crystal	space group	functional	net magnetic moment [μB per atom]
RbUCl₅ (rubidium uranium chloride)	C2/c	r²SCAN+U	0.00